Simulation summary

compound	symmetry	functional	result
ScReB4	P6/mmm	r²SCAN	cell volume V 54.54 Å³; number of formula units Z 1
Ta6Ga2Ge9As	C2	r²SCAN	cell volume V (72 atoms) 1153 Å³